Compound	Space group	System	Theory	Orientationally averaged κ_ph at T = 300 K from the BTE with a machine-learned force field and an artificial mass for one element [W/(m K)]	Phonon thermal conductivity κ_ph in the best heat-conducting direction at 300 K with the mass of one atomic species altered (Boltzmann transport, machine learning interatomic potential) [W/(m K)]	Lattice thermal conductivity along the least conductive direction at 300 K (BTE, machine-learned potential, atomic mass of one element changed) [W/(m K)]	Ratio of κ_ph along the most conductive direction to that along the least conductive at 300 K with one element assigned a different mass (Boltzmann transport, ML force field)	Mean lattice thermal conductivity κ_l at 300 K from Boltzmann transport using an ML potential, with all elements monoisotopic and one assigned a different mass [W/(m K)]	MLIP-BTE average phonon linewidth normalized by frequency at 300 K with mass substitution on one element [%]
orthorhombic Mg₂TaN₃	No. 36	temperature: 300, mass of: Ta, mass: 50.9	Boltzmann equation in PET-MAD, on a structure that the potential relaxed and DFT didn't, with Ta's mass set to 50.9	47.40	57.53	39.28	1.46	50.01	0.53